Computed values

compound	symmetry	theory	remark	magnetic moment [μB per atom]
Be2Os2U	I4/mmm	r²SCAN	-	0.31
AgI	Pc	r²SCAN+D4	-	0.00
GaMn3H	P4mm	r²SCAN	-	0.00
Ir2V2Ti3Ge	P-4m2	PBE	-	0.49
LuAgS2	I41md	r²SCAN	-	0.00
DyPo2	Cmcm	r²SCAN	4f moments left out	0.00
ArK2Te	Fm-3m	r²SCAN+rVV10	-	0.00
RhAl3	P63/mmc	r²SCAN	-	0.00